DFT results

Ga$_{2}$AlSb$_{3}$ (space group I$\bar{4}$m2) by r2SCAN+rVV10 => conventional cell volume 344.3 Å³, number of atoms in the cell 12
HfVCN (space group Pmn21) by PBEsol => conventional cell volume (8 atoms) 85.22 Å³, volume per atom 10.65 Å³
Pb2OF2 (space group Cmmm) by PBEsol => conventional cell volume (Z = 2) 175.0 Å³
NaCl by r2SCAN => conventional cell volume (Z = 4) 173.4 Å³
orthorhombic tridymite (SiO2) (space group C2221) by LDA => conventional cell volume (24 atoms) 317.4 Å³, volume per atom 13.23 Å³
AgCuO (space group Cmme) by PBEsol => conventional cell volume 175.6 Å³, number of atoms in the cell 12, volume per atom 14.64 Å³
InB$_{3}$N$_{4}$ (space group P$\bar{6}$m2) by PBE+D3(BJ) => conventional cell volume (Z = 1) 96.72 Å³
ZrTa$_{3}$Pt$_{2}$Ge$_{4}$ (space group P$\bar{1}$) by r2SCAN => conventional cell volume (20 atoms) 336.7 Å³
SrLa$_{2}$ZnO$_{5}$ (space group I4/mcm) by r2SCAN => conventional cell volume 533.5 Å³, number of formula units Z 4
Na$_{3}$As (space group Pm$\bar{3}$m) by PBEsol => conventional cell volume (4 atoms) 175.7 Å³
YSc2O4 (space group Pm) by r2SCAN => conventional cell volume 324.5 Å³, number of formula units Z 4
Na$_{3}$H$_{5}$Se$_{4}$O$_{16}$ (space group P$\bar{1}$) by r2SCAN => conventional cell volume (Z = 1) 349.7 Å³, volume per atom 12.49 Å³
BiSbTe$_{2}$Se (space group R3m) by LDA => conventional cell volume (hexagonal axes) 451.9 Å³, number of formula units Z 3
HIrS$_{2}$ (space group P3m1) by PET-OMat-S (machine-learned potential) => conventional cell volume (4 atoms) 67.04 Å³
CaY$_{3}$Mg$_{6}$ (space group P2$_{1}$/m) by r2SCAN => conventional cell volume (Z = 2) 545.2 Å³
In$_{3}$AlSb$_{2}$Te$_{6}$ (space group C2/m) by PBEsol => conventional cell volume 711.2 Å³, number of formula units Z 2
CuBS$_{2}$ (space group R$\bar{3}$m) by r2SCAN => conventional cell volume (hexagonal axes) 170.0 Å³, number of formula units Z 3
HfIr$_{2}$Si$_{2}$ (space group I4/mmm) by PBEsol => conventional cell volume 151.8 Å³, number of formula units Z 2
Mg$_{3}$Cd$_{2}$HgTe$_{6}$ (space group Cm) by HSE06 => conventional cell volume 828.7 Å³, number of atoms in the cell 24
CsCdBi (space group P63/mmc) by r2SCAN+rVV10 => conventional cell volume (6 atoms) 253.1 Å³
Be$_{2}$ZnP$_{2}$ (space group R3m) by r2SCAN => conventional cell volume (hexagonal axes) 223.5 Å³, number of formula units Z 3
L12 Pt$_{3}$Sn (space group Pm$\bar{3}$m) by r2SCAN => conventional cell volume 65.57 Å³, number of formula units Z 1
Sc5AsBi4 (space group Immm) by PET-OMat-S (machine-learned potential) => conventional cell volume 521.8 Å³, number of formula units Z 2
ZrMoN$_{2}$ (space group P$\bar{6}$m2) by PBEsol => conventional cell volume 43.56 Å³, number of formula units Z 1